First-principles data

## SiSe [R-3m]
r²SCAN+rVV10 results
magnetic moment per atom: 0.00 μB per atom

## cesium potassium vanadium bromide (Cs2KVBr6) [Fm-3m, No. 225], spin-restricted
PBEsol results
energy relative to the ferromagnetically initialized configuration: 802.5 meV per V atom